1. In2Se2S (space group R3m): DFT (r2SCAN) calculated band gap 1.21 eV
2. NiGaS2 (space group P-4m2): DFT (r2SCAN) calculated band gap 0.00 eV
3. HgSbO$_2$F (space group P2$_1$/m), in the unit cell of CdSbO$_2$F: hybrid DFT (HSE06) calculated band gap 1.95 eV
4. SrCu2O3 (space group Cmmm), +1.5% uniaxial strain along [001]: hybrid DFT (HSE06) calculated band gap 0.00 eV